Calculated properties

compound; space group; functional; net magnetic moment [μB per formula unit]
Ca4Se3S; R3m, No. 160; r2SCAN+rVV10; 0.00
α′-CoFe; -; GGA-PBEsol; 4.48